Simulation summary

According to r²SCAN, substitutional gold on the palladium site (Au_Pd) (4-fold site) in Y2Pd3AgAl4 in C222, No. 21 (1-in-9 replacement) has a substitution energy E_sub of 0.3 eV. According to r²SCAN, Ti3Cu4Si6 in I4/mmm, No. 139 (remark: metallic, and in good metals electrons carry most of the heat) has a Pugh's ductility index (B/G) of 1.62, a longitudinal sound velocity of 6.98 km s⁻¹, a transverse elastic wave velocity vt of 4.06 km s⁻¹, an average elastic wave velocity vm of 4.51 km s⁻¹, a Debye characteristic temperature of 564 K and a κL,min of 1.5 W/(m·K). At the r2SCAN+U level, the (112) surface plane of CoCrO4 in Cmcm, No. 63 (outermost layer O, subsurface O) shows a surface energy γ of 0.5 J/m². According to r²SCAN, LaPdAg in P-62m, No. 189 has an average volume per atom of 23 Å^3/atom. According to r²SCAN, PrAuGe in P6_3mc, No. 186 has a G of 44.3 GPa, a Young modulus of 114 GPa, a Poisson's ratio of 0.29, a crystal density of 9.79 g/cm3, a bulk modulus of 85.3 GPa and a universal anisotropy index (5G_V/GR + KV/KR − 6) of 0.50. According to HSE06 + SOC, electrons in CaWO4 in I41/a has a Seebeck coefficient (1e+18 cm⁻³ doping, 300 K) of -658 uV/K, a Seebeck coefficient (1e+19 cm⁻³ doping, 300 K) of -460 uV/K, a Seebeck coefficient (1e+20 cm⁻³ doping, 300 K) of -266 uV/K and a Seebeck coefficient (1e+21 cm⁻³ doping, 300 K) of -109 uV/K. At the r²SCAN level, YRh2Sb in P2_1/m, No. 11 shows a bare intraband plasma frequency ħω_p of 4.01 eV, a smallest eigenvalue of the unscreened plasma frequency tensor of 2.64 eV, a lowest plasmon energy of 13.11 eV, a solar absorptance αs (opaque) of 48 %, a fraction of daylight transmitted by a 10-nm-thick film of 29 % and a spectral width of the indefinite-permittivity range of 0.00 eV. At the r2SCAN+rVV10 shifted to the HSE06 gap level, KYCl4 in P2/c, No. 13 shows a photon energy at which the direct absorption coefficient reaches 1 μm⁻¹ of 6.33 eV, a calculated E_onset − Eg of 0.15 eV, a photon energy at which the direct absorption coefficient reaches 10 μm⁻¹ of 6.45 eV, an α_direct at λ = 589 nm of 0.00 per μm and an ideal solar cell efficiency for a 0.5 μm thick absorber with direct absorption only of 0.0 %. At the r²SCAN level, V2InC in R-3m, No. 166 shows a bare intraband plasma frequency ħω_p of 3.06 eV, a lowest plasmon energy of 12.82 eV, a solar absorptance αs (opaque) of 45 %, a fraction of daylight transmitted by a 10-nm-thick film of 19 % and an average interband contribution to Im(ε) in the 800–2500 nm range of 33. According to r2SCAN+rVV10, MnSb2Se5 in P1, No. 1 has a highest magnetic moment on any atom of 3.15 μ_B, a Js of 0.00 T and an energy change from FM to the most stable non-FM ordering of -3 meV per magnetic atom. At the r2SCAN+rVV10 level, TlGeVO5 in P31 shows an average volume per atom of 17 Å^3/atom. At the r2SCAN+rVV10 level, Nb2WSe6 in C2/m shows an electric field gradient Vzz at Nb of -6.91 ×10²¹ V/m², a η of the EFG at Nb of 0.09, an abs(CQ) for Nb of 53.5 MHz, a highest nuclear quadrupole resonance frequency of niobium of 8.90 MHz, an electric field gradient Vzz at W of -19.5 ×10²¹ V/m² and a η of the EFG at W of 0.65. According to r2SCAN+U, the (010) surface plane of V4OF11 in P1, No. 1 (outermost layer 2 F, subsurface V2OF, from the bulk band edges) has a surface electron affinity (EA) of 6.3 eV. At the r2SCAN+U level, K2NaNiF6 in I4/mmm shows a logarithmic derivative of the magnetic moment with respect to volume of 0.15 and a bulk modulus of 52.7 GPa. At the r²SCAN level, LaScZn2 in P4/mmm shows a 5d orbital population per La atom (occupied states) of 2.7, a normalized first moment of the occupied La 5d projected density of states about EF of -1.52 eV, a 4f orbital population per La atom (occupied states) of 0.2, a normalized first moment of the occupied La 4f projected density of states about EF of -0.90 eV, a 3d orbital population per Sc atom (occupied states) of 2.1 and a normalized first moment of the occupied Sc 3d projected density of states about EF of -1.48 eV. At the r²SCAN level, SrFeRuGe2 in I-4m2, No. 119 shows a formation energy per atom of -0.4 eV/atom.